| Crystal | Space group | System | Method | Remark | Result |
|---|---|---|---|---|---|
| CdGa4Sb4Se | R3m | (11-20) surface, terminated by CdGa4Sb4Se over CdGa4Sb4Se, from the bulk band edges | r2SCAN+rVV10 | - | E_vac − E_VBM 4.72 eV |
| CsRbAuAs | Ama2 | - | r2SCAN+rVV10 shifted to the HSE06 gap | - | theoretical absorption onset relative to the band gap 0.24 eV; direct absorption edge (α = 10 μm⁻¹) 2.23 eV; absorption coefficient at 589 nm from direct transitions 4.2 per μm; ideal solar cell efficiency for a 0.5 μm thick absorber with direct absorption only 25.0 % |
| Mg2Y3Sn | P-3m1 | - | MS2 | doubtful: it includes the strain energy of another functional's geometry | E_f -0.41 eV per atom |
| C3Sc2W | Pbam | - | r²SCAN | - | R(450 nm) 39 %; R(550 nm) 40 %; R(633 nm) 47 %; R(650 nm) 47 % |